Crystal & Symmetry & Method & Remark & Result \\
\hline
MoGaO$_3$ & P2$_1$/m & DFT-r2SCAN & not the ground state & cell volume 127.9 Å³; number of formula units Z 2 \\
alpha-NaAlO$_2$ & - & DFT-r2SCAN & - & volume of the unit cell (hexagonal axes, 12 atoms) 112.7 Å³; volume per atom 9.390 Å³ \\